First-principles data

Rb6NaSbTe in Imm2
functional: r2SCAN
heat of formation: -0.6 eV atom⁻¹

orthorhombic CeCoGe2 in Cmcm, No. 63
functional: PBEsol, Reuss's bound at 300 K
Reuss lower bound on the bulk modulus at room temperature from GGA-PBEsol: 111 GPa

rhombohedral ZrTiC in R3m, No. 160
functional: r2SCAN
average volume per atom: 15 A^3/atom

orthorhombic LaO(O2) in Cmcm, No. 63
functional: r2SCAN
largest atomic magnetic moment: 0.34 μB
saturation magnetisation μ_0M_s: 0.22 T
lowest energy among non-FM spin configurations, referenced to FM: 0.0 meV per magnetic atom

trigonal Tl4Nb2O7 in P-3m1, No. 164
functional: r2SCAN
crystallographic density Dx: 6.96 g/cm³
energy relative to competing phases: 29 meV atom⁻¹
cohesive energy: 5.08 eV atom⁻¹

tetragonal La2DyAl in I4/mmm, No. 139, spin-restricted
functional: r2SCAN
heat of formation: -0.2 eV atom⁻¹

BaCu4As2 in R-3m
functional: r2SCAN, for the best-conducting or the mean polarisation
remark: above a zero of ε1 at 0.76 eV that is too damped to count
lowest plasmon energy for the most conductive or the average polarisation: 12.84 eV

tetragonal Mn2Zn4As2Te3 in I-4m2, No. 119
functional: HSE06
theoretical band gap Eg: 1.4 eV